r2SCAN meta-GGA predicts that SrAu4ZnAl2 (R-3m) has a magnitude of e²qQ/h at the Zn site of 6.18 MHz, a highest pure quadrupole resonance frequency of zinc of 1.85 MHz, a V_zz at the Al nucleus of 1.36 ×10²¹ V/m², a η of the EFG at Al of 0.00, a magnitude of e²qQ/h at the Al site of 4.82 MHz and a highest pure quadrupole resonance frequency of aluminum of 1.45 MHz. r2SCAN meta-GGA predicts that Zr2Ni6Ge (P-3m1) has a magnitude of e²qQ/h at the Ni site of 9.87 MHz, a highest pure quadrupole resonance frequency of nickel of 5.38 MHz, a V_zz at the Ge nucleus of -5.57 ×10²¹ V/m², a η of the EFG at Ge of 0.00, a magnitude of e²qQ/h at the Ge site of 26.4 MHz and a highest pure quadrupole resonance frequency of germanium of 4.40 MHz. r²SCAN+rVV10 gives SrLaPd2Sb2 (P-3m1) a magnitude of e²qQ/h at the La site of 3.50 MHz, a highest pure quadrupole resonance frequency of lanthanum of 0.749 MHz, a V_zz at the Pd nucleus of 7.77 ×10²¹ V/m², a η of the EFG at Pd of 0.00, a magnitude of e²qQ/h at the Pd site of 124 MHz and a highest pure quadrupole resonance frequency of palladium of 37.2 MHz. r2SCAN meta-GGA gives Mn2Ni9Al (P4/mmm) a magnitude of e²qQ/h at the Al site of 0.280 MHz and a highest pure quadrupole resonance frequency of aluminum of 0.084 MHz. r²SCAN+rVV10 predicts that Rb2KInBr4 (P2/m) has a magnitude of e²qQ/h at the In site of 8.73 MHz and a highest pure quadrupole resonance frequency of indium of 1.37 MHz. r2SCAN meta-GGA predicts that Pd6GaBi (P4/mmm) has a magnitude of e²qQ/h at the Bi site of 63.0 MHz and a highest pure quadrupole resonance frequency of bismuth of 10.5 MHz. r2SCAN meta-GGA gives BiSc6Se3S2 (C2/m) a magnitude of e²qQ/h at the S site of 1.43 MHz and a highest pure quadrupole resonance frequency of sulfur of 0.779 MHz. r²SCAN+rVV10 predicts that MgAl2Se4 (R-3m) has a magnitude of e²qQ/h at the Al site of 8.31 MHz and a highest pure quadrupole resonance frequency of aluminum of 2.49 MHz. r2SCAN meta-GGA gives Eu2IrGa3 (P6_3/mmc) a magnitude of e²qQ/h at the Ga site of 35.0 MHz and a highest pure quadrupole resonance frequency of gallium of 17.5 MHz. r2SCAN meta-GGA predicts that MgCu2Zn4 (I4/mmm) has a magnitude of e²qQ/h at the Cu site of 19.5 MHz, a highest pure quadrupole resonance frequency of copper of 9.75 MHz, a V_zz at the Zn nucleus of -3.44 ×10²¹ V/m², a η of the EFG at Zn of 0.63, a magnitude of e²qQ/h at the Zn site of 10.2 MHz and a highest pure quadrupole resonance frequency of zinc of 2.86 MHz. r2SCAN meta-GGA predicts that V6CoGe (Pm-3) has a magnitude of e²qQ/h at the Co site of 11.6 MHz, a highest pure quadrupole resonance frequency of cobalt of 2.43 MHz, a V_zz at the Ge nucleus of 0.35 ×10²¹ V/m², a η of the EFG at Ge of 0.30, a magnitude of e²qQ/h at the Ge site of 1.66 MHz and a highest pure quadrupole resonance frequency of germanium of 0.274 MHz. r²SCAN+rVV10 predicts that C12H12Na2O14Rb2 (P-1) has a magnitude of e²qQ/h at the Na site of 2.27 MHz and a highest pure quadrupole resonance frequency of sodium of 1.16 MHz. r2SCAN meta-GGA predicts that CsBiF6 (R-3) has a magnitude of e²qQ/h at the Bi site of 53.7 MHz, a highest pure quadrupole resonance frequency of bismuth of 8.95 MHz, a V_zz at the F nucleus of 17.4 ×10²¹ V/m² and a η of the EFG at F of 0.06. r²SCAN+rVV10 predicts that TaSe2I2 (C2/m) has a magnitude of e²qQ/h at the I site of 680 MHz and a highest pure quadrupole resonance frequency of iodine of 186 MHz. r²SCAN+rVV10 gives RbBeScTe3 (Cmcm) a magnitude of e²qQ/h at the Be site of 0.234 MHz, a highest pure quadrupole resonance frequency of beryllium of 0.134 MHz, a V_zz at the Sc nucleus of 1.74 ×10²¹ V/m², a η of the EFG at Sc of 0.44, a magnitude of e²qQ/h at the Sc site of 9.28 MHz and a highest pure quadrupole resonance frequency of scandium of 1.95 MHz. r²SCAN+rVV10 predicts that C8H8Cl2N4Zn (Ccce) has a magnitude of e²qQ/h at the N site of 4.04 MHz, a highest pure quadrupole resonance frequency of nitrogen of 3.51 MHz, a V_zz at the Cl nucleus of 7.12 ×10²¹ V/m², a η of the EFG at Cl of 0.06, a magnitude of e²qQ/h at the Cl site of 14.1 MHz and a highest pure quadrupole resonance frequency of chlorine of 7.04 MHz. r2SCAN meta-GGA predicts that BiSc(PO4)2 (P-3m1) has a magnitude of e²qQ/h at the Sc site of 15.9 MHz, a highest pure quadrupole resonance frequency of scandium of 3.40 MHz, a V_zz at the P nucleus of -2.61 ×10²¹ V/m² and a η of the EFG at P of 0.00. r2SCAN meta-GGA predicts that KV2O4(IO3)3 (Ima2) has a magnitude of e²qQ/h at the V site of 8.53 MHz and a highest pure quadrupole resonance frequency of vanadium of 1.69 MHz. r2SCAN meta-GGA gives KLiZnP2O7 (Pmc2_1) a magnitude of e²qQ/h at the Zn site of 8.31 MHz and a highest pure quadrupole resonance frequency of zinc of 2.32 MHz. r2SCAN meta-GGA gives PaRuGa2 (P2_1/m) a magnitude of e²qQ/h at the Ga site of 21.4 MHz and a highest pure quadrupole resonance frequency of gallium of 11.6 MHz. r2SCAN meta-GGA predicts that Ca2MgPd5Zn2 (P4/mbm) has a magnitude of e²qQ/h at the Mg site of 3.46 MHz, a highest pure quadrupole resonance frequency of magnesium of 1.04 MHz, a V_zz at the Zn nucleus of -5.04 ×10²¹ V/m², a η of the EFG at Zn of 0.20, a magnitude of e²qQ/h at the Zn site of 14.9 MHz and a highest pure quadrupole resonance frequency of zinc of 4.42 MHz. r2SCAN meta-GGA predicts that Pd7GaAs2Te2 (I4/mmm) has a magnitude of e²qQ/h at the As site of 71.5 MHz, a highest pure quadrupole resonance frequency of arsenic of 35.8 MHz, a V_zz at the Te nucleus of -15.3 ×10²¹ V/m² and a η of the EFG at Te of 0.00. r²SCAN+rVV10 predicts that CrSbS4 (C2/m) has a magnitude of e²qQ/h at the Sb site of 88.5 MHz and a highest pure quadrupole resonance frequency of antimony of 26.3 MHz. r2SCAN meta-GGA predicts that CaLaPd4In2 (P-6m2) has a magnitude of e²qQ/h at the La site of 40.8 MHz, a highest pure quadrupole resonance frequency of lanthanum of 8.74 MHz, a V_zz at the In nucleus of 18.7 ×10²¹ V/m², a η of the EFG at In of 0.00, a magnitude of e²qQ/h at the In site of 348 MHz and a highest pure quadrupole resonance frequency of indium of 58.0 MHz.